First-principles data

Calculations on trigonal Rb₂CuVBr₆ (space group P-3m1) with r2SCAN meta-GGA yield a magnon energy bandwidth of 12 meV.